First-principles data

Within DFT (r2SCAN), BiCdS2Cl (Pnma) (at 300 K) is found to have a lattice thermal conductivity within one 100 nm grain (a) of 0.74 W/(m K), a lattice thermal conductivity within one 100 nm grain (b) of 1.4 W/(m K) and a lattice thermal conductivity within one 100 nm grain (c) of 0.65 W/(m K). La2CuAlS5 (Cmc21) (at 600 K) was studied in DFT (r2SCAN), where its lattice thermal conductivity within one 100 nm grain (a) equals 1.3 W/(m K), its lattice thermal conductivity within one 100 nm grain (b) equals 0.58 W/(m K) and its lattice thermal conductivity within one 100 nm grain (c) equals 0.72 W/(m K). Within DFT (r2SCAN), tetragonal RhSnSbO6 (P42nm) (T = 300 K) is found to have a lattice thermal conductivity within one 100 nm grain (a) of 16 W/(m K), a lattice thermal conductivity within one 100 nm grain (b) of 16 W/(m K) and a lattice thermal conductivity within one 100 nm grain (c) of 20 W/(m K). Within DFT (r2SCAN), monoclinic Co2MnSe4 (C2/m) (T = 600 K) (remark: metallic, and in good metals electrons carry most of the heat; the lattice part leaves out scattering by electrons, so may be too high) is found to have a lattice thermal conductivity within one 100 nm grain (a) of 1.3 W/(m K), a lattice thermal conductivity within one 100 nm grain (b) of 2.5 W/(m K) and a lattice thermal conductivity within one 100 nm grain (c) of 1.8 W/(m K). Within DFT (r2SCAN), rhombohedral CuGePS (R3m) (T = 300 K) is found to have a lattice thermal conductivity within one 100 nm grain (a) of 8.8 W/(m K), a lattice thermal conductivity within one 100 nm grain (b) of 8.8 W/(m K) and a lattice thermal conductivity within one 100 nm grain (c) of 6.2 W/(m K). Within DFT (r2SCAN), PbAlO(BO3) (Pnma) (at 600 K) is found to have a lattice thermal conductivity within one 100 nm grain (a) of 1.8 W/(m K), a lattice thermal conductivity within one 100 nm grain (b) of 3.0 W/(m K) and a lattice thermal conductivity within one 100 nm grain (c) of 2.2 W/(m K). Within DFT (r2SCAN), monoclinic La2YScO6 (P21/c) (T = 600 K) is found to have a lattice thermal conductivity within one 100 nm grain (a) of 1.4 W/(m K), a lattice thermal conductivity within one 100 nm grain (b) of 1.3 W/(m K) and a lattice thermal conductivity within one 100 nm grain (c) of 1.4 W/(m K). Within DFT (r2SCAN), orthorhombic Nd3Si2O8Cl (Pnma) (T = 600 K) is found to have a lattice thermal conductivity within one 100 nm grain (a) of 2.1 W/(m K), a lattice thermal conductivity within one 100 nm grain (b) of 1.6 W/(m K) and a lattice thermal conductivity within one 100 nm grain (c) of 1.9 W/(m K). monoclinic ScGaAl2S6 (C2/c) (T = 300 K) was studied in DFT (r2SCAN), where its lattice thermal conductivity within one 100 nm grain (a) equals 0.96 W/(m K), its lattice thermal conductivity within one 100 nm grain (b) equals 0.87 W/(m K) and its lattice thermal conductivity within one 100 nm grain (c) equals 1.3 W/(m K). Within DFT (r2SCAN), tetragonal Tb2Ti2O5S2 (I4/mmm) (T = 300 K) is found to have a lattice thermal conductivity within one 100 nm grain (a) of 6.1 W/(m K), a lattice thermal conductivity within one 100 nm grain (b) of 6.1 W/(m K) and a lattice thermal conductivity within one 100 nm grain (c) of 1.6 W/(m K). YFeTeO6 (P-31c) (at 300 K) was studied in r2SCAN+U, where its lattice thermal conductivity within one 100 nm grain (a) equals 6.2 W/(m K), its lattice thermal conductivity within one 100 nm grain (b) equals 6.2 W/(m K) and its lattice thermal conductivity within one 100 nm grain (c) equals 5.3 W/(m K). Within DFT (r2SCAN), beta-NaFeO2-type lithium gallium diselenide (T = 600 K) is found to have a lattice thermal conductivity within one 100 nm grain (a) of 2.1 W/(m K), a lattice thermal conductivity within one 100 nm grain (b) of 1.9 W/(m K) and a lattice thermal conductivity within one 100 nm grain (c) of 2.3 W/(m K).